DFT results

formula & space group & theory & remark & result \\
\hline
Hf3Si2 & P4/mbm & N12 & - & cell volume V (Z = 2) 175.1 Å³ \\
Co5Ni intermetallic & P-62m, #189 & r2SCAN & - & volume of the unit cell 63.60 Å³; number of formula units Z 1 \\
MnRu2Li intermetallic & Fm-3m, #225 & PBEsol & not the ground state & unit cell volume (Z = 4) 188.1 Å³ \\
In3GaPAs3 & R3m, #160 & PBEsol & - & conventional cell volume (hexagonal axes) 628.0 Å³; number of formula units Z 3 \\
LiYS2 (lithium yttrium sulfide) & I4_1/amd, #141 & PBEsol & - & cell volume (Z = 4) 317.1 Å³; volume per atom 19.82 Å³ \\
Y3CuAu2 & P-3m1 & r2SCAN & - & unit-cell volume 268.7 Å³; number of atoms in the cell 12; volume per atom 22.39 Å³ \\
AgIO4 & I41/a & r2SCAN+rVV10 & - & volume of the unit cell (24 atoms) 331.4 Å³ \\
rutile GeO2 & P42/mnm & PET-OMAD-S (machine-learned potential) & - & unit cell volume (Z = 2) 56.51 Å³ \\
cubic LaTiO3 & Pm-3m & r2SCAN & - & conventional cell volume (Z = 1) 60.96 Å³ \\
Cs3RbAgI3 (cesium rubidium silver iodide) & R-3m, #166 & r2SCAN+rVV10 & - & unit cell volume (hexagonal axes) 1071 Å³; number of formula units Z 3 \\
ordered Cd0.5Zn0.5Al2O4 & F-43m, #216 & PBE & - & unit cell volume 579.5 Å³; number of atoms in the cell 56 \\
ordered K0.5Li0.5NbO3 & R3, #146 & SevenNet-l3i5 (machine-learned potential) & - & cell volume (hexagonal axes) 397.3 Å³; number of atoms in the cell 30; volume per atom 13.24 Å³ \\
Li2WF6 (lithium tungsten fluoride) & P312, #149 & MACE-MPA-0 (machine-learned potential) & doubtful: it relaxed to a cell whose proportions differ from the given one's by over 8% & unit-cell volume (9 atoms) 108.0 Å³ \\
MoWGe2Si2 & C2/m & PET-MAD-S 1.6 (machine-learned potential) & - & cell volume V 169.7 Å³; number of formula units Z 2 \\
Ga3VO7 (gallium vanadium oxide) & R3m, #160 & r2SCAN & - & unit cell volume (hexagonal axes, 33 atoms) 394.7 Å³ \\
HgIn4As4Se & R3m & r2SCAN & - & conventional cell volume (hexagonal axes) 861.4 Å³; number of formula units Z 3 \\